Calculated properties

With HSE06, we obtain for S in place of Si at the interface of CoSi2(001) on Si(001), with half a plane of Co (1.69×10¹⁴ per cm²) (remark: another sort of site lies lower; the contact is strongly strained; a lone dopant may differ; an idealized interface; the same calculation in r2SCAN failed its lab check) a substitutional impurity energy in the bulk of the silicon, referenced to the principal interfacial site of 1.77 eV, an E_rel (substitutional, Si atomic layer 3, main interface site = 0) of 0.85 eV, an energy of an interstitial at the interface relative to the main interface site of 0.01 eV, a relative energy (Si site in the 2nd atomic layer of CoSi2 vs. main interface site) of 0.00 eV and a site energy when replacing silicon in the interior of CoSi2, with the main interface site taken as zero of 0.94 eV.
With HSE06, we obtain for As substituting for Ge at the NiGe(212)/Ge(001) interface (incorporated dose: 1.55x10^14 at/cm2) (remark: the contact is strongly strained; an idealized interface; the same calculation in r2SCAN failed its lab check) a substitutional impurity energy in the bulk of the germanium, referenced to the principal interfacial site of 0.93 eV, an E_rel (substitutional, Ge atomic layer 3, main interface site = 0) of 0.20 eV, a total energy with the impurity replacing Ge in the first atomic layer of Ge minus that with it at the main interface site of 0.00 eV and a site energy when replacing germanium in the interior of NiGe, with the main interface site taken as zero of 0.27 eV.
Calculations on O-for-As substitution at the Pd/GaAs interface, Pd(001) on GaAs(001) (incorporated dose: 1.56x10^14 at/cm2) with HSE06 (remark: an idealized interface; the same calculation in r2SCAN failed its lab check on Si and Ge) yield a site energy when replacing arsenic in the interior of GaAs, with the main interface site taken as zero of 1.59 eV, an energy with respect to the main interfacial site when substituting for arsenic in the fourth atomic layer of GaAs of 0.86 eV and a relative energy (As site in the 2nd atomic layer of GaAs vs. main interface site) of 0.00 eV.
Calculations on B in place of Si at the interface of PdSi(001) on Si(111) (1.3×10¹⁴ per cm²) with HSE06 (remark: an idealized interface; the same calculation in r2SCAN failed its lab check) yield a substitutional impurity energy in the bulk of the silicon, referenced to the principal interfacial site of 0.65 eV, an E_rel (substitutional, Si atomic layer 3, main interface site = 0) of 0.22 eV, an energy for Si-site substitution in the second atomic layer of Si with respect to the main interfacial site of 0.00 eV, a total energy with the impurity replacing Si in the first atomic layer of Si minus that with it at the main interface site of -0.02 eV and a site energy when replacing silicon in the interior of PdSi, with the main interface site taken as zero of 1.21 eV.